Computed values

Within r²SCAN+rVV10, γ-In2Se3 (T/K = 300) is found to have a lattice thermal conductivity of 1.3 W/(m K), an isotopically pure lattice thermal conductivity of 1.3 W/(m K), a lattice thermal conductivity in 100 nm grains of 0.76 W/(m K), a lattice thermal diffusivity of 0.93 mm²/s, an isochoric heat capacity of 1.38 MJ/(m³ K) and a heat capacity weighted anharmonic linewidth percent of frequency of 3.0. Measurements on In2Se3 (α) find a thermal conductivity of 1.05 W/(m K) (300 K).
Within r2SCAN meta-GGA, ordered MgSn0.5Si0.5N2 [I-42m, No. 121] (T/K = 300) is found to have a lattice thermal conductivity of 49 W/(m K), an isotopically pure lattice thermal conductivity of 55 W/(m K), a lattice thermal conductivity in 100 nm grains of 19 W/(m K), a lattice thermal diffusivity of 22 mm²/s, an isochoric heat capacity of 2.29 MJ/(m³ K) and a heat capacity weighted anharmonic linewidth percent of frequency of 0.35.
Within r2SCAN meta-GGA, K2CdCr2O8·2H2O [P-1, No. 2] (T/K = 300) is found to have a lattice thermal conductivity of 1.4 W/(m K), an isotopically pure lattice thermal conductivity of 1.4 W/(m K), a lattice thermal conductivity in 100 nm grains of 1.3 W/(m K), a lattice thermal diffusivity of 0.69 mm²/s and an isochoric heat capacity of 2.10 MJ/(m³ K).
Within r²SCAN+U, Mg14NiMnO16 [P4/mmm] (at 300 K) is found to have a lattice thermal conductivity (a) of 27 W/(m K), a lattice thermal conductivity (b) of 27 W/(m K) and a lattice thermal conductivity (c) of 28 W/(m K).
Ga6Ba4O12S [I-43m, No. 217] (T/K = 300) was studied in r2SCAN meta-GGA, where its lattice thermal conductivity equals 1.1 W/(m K), its isotopically pure lattice thermal conductivity equals 1.1 W/(m K), its lattice thermal conductivity in 100 nm grains equals 0.96 W/(m K), its lattice thermal diffusivity equals 0.68 mm²/s, its isochoric heat capacity equals 1.66 MJ/(m³ K) and its heat capacity weighted anharmonic linewidth percent of frequency equals 5.7.
Within r2SCAN meta-GGA, ZnGeAsP [Cc] (at 300 K) is found to have a lattice thermal conductivity of 22 W/(m K), an isotopically pure lattice thermal conductivity of 23 W/(m K), a lattice thermal conductivity in 100 nm grains of 8.0 W/(m K), a lattice thermal diffusivity of 13 mm²/s, an isochoric heat capacity of 1.77 MJ/(m³ K) and a heat capacity weighted anharmonic linewidth percent of frequency of 0.72.
Bi2TmO4I [P4/mmm, No. 123] (T/K = 600) was studied in r2SCAN meta-GGA, where its lattice thermal conductivity equals 2.5 W/(m K), its isotopically pure lattice thermal conductivity equals 2.5 W/(m K), its lattice thermal conductivity in 100 nm grains equals 2.2 W/(m K), its lattice thermal diffusivity equals 1.2 mm²/s, its isochoric heat capacity equals 2.19 MJ/(m³ K) and its heat capacity weighted anharmonic linewidth percent of frequency equals 7.9.
Ti6BaO13 [P-1, No. 2] (T/K = 300) was studied in r2SCAN meta-GGA, where its lattice thermal conductivity (a) equals 2.4 W/(m K), its lattice thermal conductivity (b) equals 2.4 W/(m K) and its lattice thermal conductivity (c) equals 2.2 W/(m K).